Simulation summary

| Formula | Symmetry | System | Method | Electronic heat capacity coefficient γ [mJ/(mol K²)] |
|---|---|---|---|---|
| Ti₄CO | #10 | using the Zr₄CO cell parameters | PBEsol+DMFT | 18.114 |
| CaYRh2 | Fm-3m | on the lattice of CaYPt2 | PBEsol+DMFT | 3.440 |